| formula | space group | theory | result |
|---|---|---|---|
| CuRb3F5 | P4/mbm, No. 127 | r2SCAN+U | energy above hull (E_hull) 47 meV atom⁻¹; calculated density 4.02 g/cc |
| CdGaAlTe4 | I-4 | r2SCAN shifted to the HSE06 gap+SOC | calculated offset of the absorption onset above the band gap 0.27 eV; lowest photon energy with direct absorption coefficient α_dir ≥ 10 μm⁻¹ 2.64 eV; direct absorption coefficient at 589 nm 2.1 per μm; maximum theoretical PV efficiency for a 0.5-micrometer-thick absorber (direct absorption only) 19.8 % |